Calculated properties

Sc3Cu2In4 in C2/m, no. 12 | DFT-r2SCAN | E above hull: 49 meV per atom | cohesive energy per atom: 3.67 eV atom⁻¹ | D(EF): 0.52 per eV per atom | Sommerfeld parameter γ from the bare DOS at EF: 10.98 mJ/(mol K²) | ρ: 6.65 g cm⁻³